Computed values

Formula  Symmetry  Functional  Result
4H polytype of SiC containing 10^19.5 Ga atoms/cm³ and 10^20 Ge atoms/cm³ as dopants after growth at 2200 °C with anion share 1  -  VASP (PBEsol with hybrid band edges)  common logarithm of the number of holes per cubic centimeter 15.97; chemical potential excess over saturation 0.0253 eV
tetragonal BiHfSrN  P4/nmm, #129  HSE06  ΔHf -0.99 eV per atom